CN₂V₃ in Ima2, orthorhombic, at the lattice parameters of Ta₃CN₂ by PBEsol+DMFT => coefficient of the T-linear term in the electronic heat capacity 5.058 mJ/(mol K²)